First-principles data

We ran DFT (LDA) on Ni₃Te₄ [C2/m] and found that its unit-cell volume (Z = 2) is 273.0 Å³ and its volume per atom is 19.50 Å³.
We ran DFT (r2SCAN) on Ba₂CaSi₂O₆ [R3̄m] and found that its unit-cell volume (hexagonal axes) is 543.5 Å³ and its number of formula units Z is 3.
We ran TPSS on WIrCoNi [Pmmm] and found that its unit-cell volume (4 atoms) is 50.29 Å³.
We ran MACE-MPA-0 (machine-learned potential) on AgAu [P4/nmm] and found that its unit-cell volume (4 atoms) is 71.96 Å³ and its volume per atom is 17.99 Å³.
We ran EAM (force field) on W₄Mo [I4/mmm] and found that its unit-cell volume is 158.7 Å³, its number of atoms in the cell is 10 and its volume per atom is 15.87 Å³.
When CdZn₂Be₂S₅ [C2] is calculated with DFT (r2SCAN), the unit-cell volume is 365.0 Å³, the number of formula units Z is 2 and the volume per atom is 18.25 Å³.
When Ag4TiTe4 [I-42m] is calculated with PET-OMAD-S+D3(BJ) (machine-learned potential), the unit-cell volume is 485.3 Å³ and the number of atoms in the cell is 18.
When SrSc₂HfO₆ [P4/mmm] is calculated with DFT (PBEsol), the unit-cell volume (Z = 1) is 123.9 Å³.
We ran DFT (PBEsol) on ZrTiCrC [P6̄m2] and found that its unit-cell volume is 113.2 Å³ and its number of atoms in the cell is 8.
We ran DFT (r2SCAN) on CsMgF3 [Pm-3m] and found that its unit-cell volume (Z = 1) is 73.34 Å³ and its volume per atom is 14.67 Å³.
When In₇P₂As₄Sb [R3m] is calculated with N12, the unit-cell volume (hexagonal axes) is 1178 Å³ and the number of atoms in the cell is 42.
When LaCN₂Br [P2₁/m] is calculated with PET-OMat-S (machine-learned potential), the unit-cell volume is 172.2 Å³, the number of atoms in the cell is 10 and the volume per atom is 17.22 Å³.
We ran PET-OMat-S (machine-learned potential) on TiIr₂In [P4/mmm] and found that its unit-cell volume (4 atoms) is 64.56 Å³.
When C₇H₅Sb [Pc] is calculated with r2SCAN+D3(BJ), the unit-cell volume is 339.0 Å³ and the number of formula units Z is 2.
We ran LAK on Pd₂Ni₂GeSi [P4mm] and found that its unit-cell volume is 82.28 Å³ and its number of atoms in the cell is 6.
When PdAuGa₃ [Immm] is calculated with DFT (r2SCAN), the unit-cell volume is 340.0 Å³ and the number of formula units Z is 4.